DFT results

- Nb (Im3̄m, no. 229): DFT (PBE) cell volume (2 atoms) 36.09 Å³, volume per atom 18.04 Å³
- Ti3GaC (Cmcm): r2SCAN meta-GGA unit cell volume (Z = 4) 281.0 Å³, volume per atom 14.05 Å³
- Cs₂Tl₃I₂Br₃ (C2/m, no. 12): PET-MAD-S 1.6+D3(BJ) (machine-learned potential) volume of the unit cell (Z = 2) 863.4 Å³
- La₅Cu₄Al (P4/mmm, no. 123): HSE06 hybrid DFT cell volume V (Z = 1) 255.0 Å³, volume per atom 25.50 Å³
- Mn₃Sn (P6₃/mmc, no. 194): DFT (PBE) conventional cell volume (8 atoms) 110.9 Å³, volume per atom 13.86 Å³
- In₂AlBSb₄ (Pmm2, no. 25): DFT-LDA volume of the conventional unit cell (Z = 1) 219.3 Å³, volume per atom 27.41 Å³
- CdTa2O6 (Pnma): r2SCAN meta-GGA volume of the unit cell (Z = 4) 441.7 Å³, volume per atom 12.27 Å³
- ScRe (Pm3̄m, no. 221): r2SCAN meta-GGA unit cell volume (2 atoms) 34.02 Å³
- Sn₂F₃I (Cmcm, no. 63): r2SCAN+SOC cell volume V (24 atoms) 553.4 Å³
- Na6Se2O8FCl (Fm-3m): PBE+D4 unit cell volume 1133 Å³, number of atoms in the cell 72
- Hf2CrN (Immm): PET-OMat-S (machine-learned potential) unit-cell volume (8 atoms) 122.7 Å³, volume per atom 15.33 Å³
- VAg₄ (C2/m, no. 12): HISS volume of the unit cell (Z = 2) 178.7 Å³
- BeZn₄S₄Te (R3m, no. 160): DFT (PBEsol) unit cell volume (hexagonal axes, Z = 3) 594.3 Å³
- parkerite (Ni₃Bi₂S₂): r2SCAN+rVV10 cell volume V (28 atoms) 504.6 Å³
- Pb₃Sn₃Se₂Te₄ (C2/m, no. 12): r2SCAN+SOC unit cell volume 766.8 Å³, number of formula units Z 2
- Cr₂TiV₂O₁₀ (P2₁/c, no. 14): r2SCAN+U unit cell volume (Z = 4) 670.2 Å³, volume per atom 11.17 Å³
- KRhS₂ (P3̄m1, no. 164): AM05 conventional cell volume 79.47 Å³, number of formula units Z 1
- GdCu2Ge2 (I4/mmm): r2SCAN meta-GGA volume of the unit cell 168.8 Å³, number of formula units Z 2, volume per atom 16.88 Å³
- Sn₃As₂ (Pn3̄m, no. 224): PET-OMat-S (machine-learned potential) unit cell volume 315.8 Å³, number of atoms in the cell 10, volume per atom 31.58 Å³
- L12 PtAu3 (Pm-3m): HSE12s volume of the conventional unit cell 67.67 Å³, number of atoms in the cell 4
- BeHg₂ZnTe₄ (R3m, no. 160): vdW-DF2 cell volume (hexagonal axes, 24 atoms) 824.1 Å³, volume per atom 34.34 Å³
- Cu2InBS4 (I-4): r2SCANh unit-cell volume 279.4 Å³, number of atoms in the cell 16
- TiSiC₂ (P3m1, no. 156): DFT (PBEsol) volume of the unit cell 92.52 Å³, number of formula units Z 2
- MnRhPtNi (Pmmm, no. 47): SevenNet-0 (machine-learned potential) unit cell volume (Z = 1) 53.37 Å³